Calculations on C₄H₁₂Cl₂PdS₂ [P2₁/c, no. 14] with r2SCAN+rVV10 yield a 3p-projected electron count per Cl site in the occupied bands of 5.5 and a mean energy of the filled chlorine 3p states measured from the valence band edge of -1.70 eV.

With r2SCAN+U, we obtain for FeGa2O4 [Imma] a phonon mean free path at 50% cumulative lattice thermal conductivity at room temperature (BTE, r2SCAN+U) of 122.7 nm and a four-phonon contribution to the total scattering rate of heat-carrying phonons at room temperature (BTE, r2SCAN+U) of 3.6 %.

With r²SCAN, we obtain for Au1 Nb1 Zn4 [P6/mmm, no. 191] a mean atomic volume of 15.2 Å³/atom.

With r2SCAN with HSE06's shift, we obtain for non-crystalline Al₀.₆₁Si₀.₃Hf₀.₀₉O₀.₆₉₄N₀.₆₆₇ (remark: a learned potential made the glass) a calculated E_Tauc of 4.018 eV and a refractive index (633 nm) of 1.913.